{"formula": "rhombohedral diterbium trisulfide", "sg": "R-3c", "xc": "r²SCAN", "energy of formation [eV/atom]": -2.40}
{"formula": "rhombohedral WMoGe", "sg": "R3m", "xc": "r²SCAN", "energy of formation [eV/atom]": 0.35}
{"formula": "orthorhombic Sr2CuO2F2", "sg": "Cmce", "xc": "r²SCAN", "energy of formation [eV/atom]": -2.88}
{"formula": "Cu2BeHfTe4", "sg": "P-42m", "xc": "r²SCAN", "energy of formation [eV/atom]": -0.47}
{"formula": "trigonal NiCuSn2", "sg": "P-3m1", "xc": "MACE-MPA-0 (machine-learned potential)", "energy of formation [eV/atom]": -0.14}
{"formula": "ScIn2Cl4F", "sg": "P4/mmm", "xc": "r²SCAN+rVV10", "energy of formation [eV/atom]": -2.05}
{"formula": "orthorhombic BiI2Cl", "sg": "Immm", "xc": "r²SCAN+D4", "energy of formation [eV/atom]": -0.72}
{"formula": "TlSe-type thallium indium sulfide", "xc": "r²SCAN+rVV10", "energy of formation [eV/atom]": -0.69}
{"formula": "hexagonal Ni3AgCuIn", "sg": "P-6m2", "xc": "PET-OMat-S (machine-learned potential)", "energy of formation [eV/atom]": 0.15}
{"formula": "KTa(BO3)2", "sg": "R-3", "xc": "HSE", "energy of formation [eV/atom]": -2.66}
{"formula": "triclinic LiBN2H6", "sg": "P1", "xc": "HSE", "energy of formation [eV/atom]": -0.46}
{"formula": "orthorhombic Th2MnAl4", "sg": "Cmcm", "xc": "r²SCAN", "energy of formation [eV/atom]": -0.40}